Computed values

compound & symmetry & theory & result \\
\hline
YPd$_{4}$Sn$_{12}$ & Im$\bar{3}$, no. 204 & DFT (r2SCAN) & energy above hull 77 meV/atom; cohesive energy 3.79 eV/atom; states at Fermi level 0.44 per eV per atom; unenhanced Sommerfeld coefficient 17.5 mJ/(mol K²); density 7.69 g/cm³; formation energy with spin-orbit coupling -0.278 eV/atom \\
Sc$_{2}$ZrGa$_{3}$ & Cmmm, no. 65 & DFT (r2SCAN) & energy above hull 129 meV/atom; cohesive energy 4.28 eV/atom; states at Fermi level 0.61 per eV per atom; unenhanced Sommerfeld coefficient 8.64 mJ/(mol K²); density 5.77 g/cm³ \\
TaB & Cmcm, no. 63 & r2SCAN, harmonic & ratio of the lowest phonon gap's upper edge to its lower by r2SCAN (1 if there is no gap) 2.09; zero-point energy by r2SCAN 70.1 meV per atom; vibrational entropy at 298 K by r2SCAN 37.0 J/(mol K) \\
La$_{2}$Pd$_{2}$In & Immm, no. 71 & DFT (r2SCAN) & energy above hull 46 meV/atom; cohesive energy 4.54 eV/atom; states at Fermi level 0.70 per eV per atom; unenhanced Sommerfeld coefficient 8.25 mJ/(mol K²); density 8.18 g/cm³ \\